Calculated properties

- AgAl2LaZn (I-4m2): r2SCAN unit cell volume 208.5 Å³, number of atoms in the cell 10
- BaCu3O4 (Pm-3n): r2SCAN+U unit cell volume (16 atoms) 201.8 Å³, volume per atom 12.61 Å³
- GdS3Sc (Pnma): PBEsol unit-cell volume 414.6 Å³, number of formula units Z 4
- BaO12Si4V2 (C2/m): r2SCAN+U conventional cell volume 452.2 Å³, number of formula units Z 2, volume per atom 11.90 Å³
- ThGe (Fm-3m): r2SCAN unit cell volume 226.2 Å³, number of formula units Z 4
- Ag3AlAu4 (P4/mmm): r2SCAN unit-cell volume (8 atoms) 136.4 Å³
- Ni3Pu (R-3m): r2SCAN volume of the unit cell (hexagonal axes, 36 atoms) 505.4 Å³, volume per atom 14.04 Å³
- FeMg2O8Ta2 (C2/c): r2SCAN+U cell volume 585.5 Å³, number of atoms in the cell 52, volume per atom 11.26 Å³
- SnSr3Te4 (Pm-3m): PBEsol cell volume 281.2 Å³, number of atoms in the cell 8
- Ba4OP2 (Cmce): r2SCAN volume of the unit cell (Z = 4) 893.5 Å³
- AsISe (P2_1/c): HSE06 volume of the unit cell 413.4 Å³, number of atoms in the cell 12, volume per atom 34.45 Å³
- rutile O2Ti (P4_2/mnm): vdW-DF3-opt2 unit cell volume 62.70 Å³, number of atoms in the cell 6
- S6Ti3V (R-3): r2SCAN volume of the conventional unit cell (hexagonal axes, 30 atoms) 533.7 Å³, volume per atom 17.79 Å³
- AgF6IrZn (P-31c): r2SCAN volume of the unit cell (Z = 2) 257.2 Å³, volume per atom 14.29 Å³
- IrLiTe2 (P-3m1): PBEsol unit cell volume (Z = 1) 84.27 Å³
- B5TlZr3 (R-3m): r2SCAN cell volume (hexagonal axes, Z = 6) 678.8 Å³, volume per atom 12.57 Å³
- cubic F2Sr (Fm-3m): LDA cell volume (12 atoms) 182.9 Å³, volume per atom 15.24 Å³
- CaLaSSe (P4mm): SevenNet-0 (machine-learned potential) cell volume V 209.4 Å³, number of formula units Z 2
- Al2B (P-3m1): r2SCAN+D3(BJ) cell volume (Z = 1) 41.68 Å³
- CaNi(SeO3)2 (C2/c): r2SCAN+U cell volume 633.2 Å³, number of formula units Z 4, volume per atom 15.83 Å³
- cubic BiK3: rev-vdW-DF2 volume of the unit cell 650.4 Å³, number of atoms in the cell 16
- GaInIr (P-62m): r2SCAN unit-cell volume 155.0 Å³, number of formula units Z 3
- AgAlS2 (P3m1): PBEsol conventional cell volume (4 atoms) 71.47 Å³, volume per atom 17.87 Å³
- Ca4I2STe (P2/m): optPBE-vdW unit-cell volume 244.5 Å³, number of atoms in the cell 8, volume per atom 30.56 Å³
- PZr2 (P-62m): RPBE volume of the conventional unit cell (Z = 3) 171.5 Å³
- SSc2 (P6_3mc): PBEsol volume of the conventional unit cell (Z = 2) 120.1 Å³
- AuInLiNa (F-43m): r2SCAN conventional cell volume (16 atoms) 305.6 Å³
- As2GaIn (P3m1): PBE unit cell volume 106.6 Å³, number of formula units Z 1, volume per atom 26.65 Å³
- orthorhombic CaTiO3 (Pnma): r2SCAN cell volume (20 atoms) 223.0 Å³
- BaFe2O6Ti (R3): PBE cell volume V (hexagonal axes) 366.6 Å³, number of atoms in the cell 30
- BiSr2Te2U (C2/m): PBE volume of the unit cell 868.8 Å³, number of atoms in the cell 24
- RbLiSnCl6 (P312): PBEsol volume of the conventional unit cell 265.8 Å³, number of formula units Z 1